| formula | space group | case | functional | remark | result |
|---|---|---|---|---|---|
| alpha-VIr | Cmmm | - | MS1 | doubtful: it includes the strain energy of another functional's geometry | formation energy -0.6 eV per atom |
| Ti4C2SeS | P-6m2, #187 | - | r2SCAN meta-GGA | - | mean Bader charge (Ti) 1.63 e; mean Bader charge (C) -2.04 e; mean Bader charge (Se) -1.16 e; mean Bader charge (S) -1.29 e |
| SrAs2O6 (10-12) surface | P63/mcm, #193 | terminated by 2 O over As | r2SCAN meta-GGA | - | filled surface states above valence top 0.71 eV; tensile surface stress averaged over directions 0.8 N/m |
| Sc4CoRu | I422 | - | r2SCAN meta-GGA | - | nearest neighbours (Sc–Co) 2.73 Å; nearest neighbours (Sc–Ru) 2.73 Å |
| WCu2Al | P4mm, #99 | - | MACE-MPA-0 (machine-learned potential) | - | elastic constant C44 114.3 GPa; Poisson's ratio (Hill average) 0.354; longitudinal speed of sound in a polycrystal 5.075 km/s; transverse speed of sound in a polycrystal 2.412 km/s; elastic Debye temperature 340.3 K |
| SrAu3Ga | P63/mmc, #194 | - | r2SCAN meta-GGA | - | bulk modulus 76 GPa |
| In2AlPAs2 | Pm, #6 | uniaxially strained by +2% along [001] | r2SCAN meta-GGA | - | mean electron effective mass 0.07 electron masses |
| Ca2Mn12As7 | P-6, #174 | - | r2SCAN meta-GGA | - | mean Bader charge (Ca) 1.38 e; mean Bader charge (Mn) 0.60 e; mean Bader charge (As) -1.42 e |
| NaCoScCl6 | P-31c, #163 | - | HSE06 hybrid DFT | - | calculated band gap 4.4 eV |
| Sn(100) on Ti-ended CaTiO3(010) (orthorhombic perovskite structure) | - | - | r2SCAN+rVV10 | this method failed a lab check: a work of adhesion's change between two substrates | work of separation 0.60 J/m²; work of adhesion (at most twice the metal's surface energy) 0.60 J/m²; contact angle 90 degrees |
| Ba4RhAg2 | C2/m | - | r2SCAN meta-GGA | - | bulk modulus 20 GPa |
| SrAu2GaSn | P4/nmm, #129 | - | r2SCAN meta-GGA | - | nearest neighbours (Au–Ga) 2.52 Å; nearest neighbours (Au–Sn) 2.86 Å; nearest neighbours (Sr–Au) 3.45 Å |